{"formula": "InGeTe₃", "sg": "P3̄1m, #162", "xc": "HSE06", "unit cell volume [Å³]": 342.7, "number of formula units Z": 2}
{"formula": "BaDyFe₂O₅ (barium dysprosium iron oxide)", "sg": "Pmma, #51", "xc": "r²SCAN+U", "volume of the unit cell [Å³]": 234.2, "number of formula units Z": 2}
{"formula": "RhPtBi₃Te (rhodium platinum bismuth telluride)", "sg": "P2₁, #4", "xc": "r2SCAN", "unit cell volume (12 atoms) [Å³]": 296.5}
{"formula": "1T-titanium(IV) sulfide", "xc": "HSEsol", "cell volume [Å³]": 57.54, "number of formula units Z": 1}
{"formula": "CeTe2", "sg": "Immm", "xc": "r²SCAN+rVV10", "conventional cell volume (Z = 4) [Å³]": 387.7}
{"formula": "Pb₂AlO₂(AsO₄)", "sg": "Pmn2₁, #31", "xc": "r2SCAN", "cell volume V (20 atoms) [Å³]": 328.2, "volume per atom [Å³]": 16.41}
{"formula": "strontium diazide (Sr(N₃)₂)", "sg": "Fddd, #70", "xc": "PBE", "unit cell volume (Z = 8) [Å³]": 871.9}
{"formula": "KTiPSe₅", "sg": "C2/m, #12", "xc": "r²SCAN+rVV10", "unit-cell volume [Å³]": 881.0, "number of formula units Z": 4, "volume per atom [Å³]": 27.53}
{"formula": "Hf₃CuZn₈ intermetallic", "sg": "R3m, #160", "xc": "r2SCAN", "unit-cell volume (hexagonal axes, Z = 3) [Å³]": 557.3}
{"formula": "BaMg₂Sn intermetallic", "sg": "P4/nmm, #129", "xc": "r2SCAN", "unit-cell volume [Å³]": 2458, "number of atoms in the cell": 80}
{"formula": "Mg₂SiGeO₆", "sg": "R3, #146", "xc": "AM05", "volume of the unit cell (hexagonal axes) [Å³]": 281.2, "number of formula units Z": 3}
{"formula": "Ir7In", "sg": "Fm-3m", "xc": "r2SCAN", "cell volume V (Z = 4) [Å³]": 472.0}
{"formula": "Zn₄Ag₃ intermetallic", "sg": "I4/mmm, #139", "xc": "r2SCAN", "conventional cell volume (14 atoms) [Å³]": 215.5}
{"formula": "NbNi₂ intermetallic", "sg": "C2/m, #12", "xc": "PET-OMat-S (machine-learned potential)", "volume of the conventional unit cell (6 atoms) [Å³]": 78.98}
{"formula": "ThOsI (thorium osmium iodide)", "sg": "P6₃/mmc, #194", "xc": "r²SCAN+rVV10", "conventional cell volume (12 atoms) [Å³]": 374.9, "volume per atom [Å³]": 31.24}
{"formula": "ordered Mg₀.₂Zn₀.₈Te₀.₈Se₀.₂", "sg": "R3m, #160", "xc": "HSE06+D3", "cell volume V (hexagonal axes, 30 atoms) [Å³]": 815.4}
{"formula": "Sc6Mg5Ag", "sg": "Cmmm", "xc": "r2SCAN", "unit cell volume [Å³]": 542.4, "number of atoms in the cell": 24}
{"formula": "NaLuO₂ (sodium lutetium oxide)", "sg": "I4₁/amd, #141", "xc": "MACE-MPA-0 (machine-learned potential)", "conventional cell volume [Å³]": 208.1, "number of atoms in the cell": 16}
{"formula": "C₁₈H₁₀Cl₂O₂S₂", "sg": "P1̄, #2", "xc": "PET-OMAD-S+D3(BJ) (machine-learned potential)", "volume of the unit cell [Å³]": 360.3, "number of formula units Z": 1}
{"formula": "Sc₄BiS₃ (scandium bismuth sulfide)", "sg": "I4/mmm, #139", "xc": "PBEsol", "unit cell volume [Å³]": 313.7, "number of formula units Z": 2}
{"formula": "Mn₃CrO₄ (manganese chromium oxide)", "sg": "P4̄2m, #111", "xc": "r²SCAN+U", "unit cell volume (Z = 1) [Å³]": 100.8}
{"formula": "PbSi₅C₃Ge₃", "sg": "P3m1, #156", "xc": "SevenNet-0 (machine-learned potential)", "remark": "doubtful: it relaxed to a cell whose proportions differ from the given one's by over 8%", "unit cell volume [Å³]": 201.9, "number of atoms in the cell": 12}
{"formula": "Sr₆MgZn₅ intermetallic", "sg": "Cmmm, #65", "xc": "r2SCAN", "conventional cell volume [Å³]": 730.3, "number of atoms in the cell": 24}
{"formula": "SrGaS₃ (strontium gallium sulfide)", "sg": "C2, #5", "xc": "r2SCAN", "conventional cell volume [Å³]": 3851, "number of atoms in the cell": 160}